DFT results

SevenNet-0 (machine-learned potential) predicts that a neutral Ag-on-Au antisite in Au2AgZn [P4/mmm] (32-atom cell, from the pure elements) has a formation energy of 0.19 eV.

r2SCAN+rVV10 gives a neutral Bi monovacancy (V$_{\mathrm{Bi}}$) in tetradymite (Bi$_{2}$Te$_{2}$S) [No. 166] (bismuth-rich environment) (remark: ends as Te on Bi's site beside a vacancy of Te) a formation energy of 2.33 eV.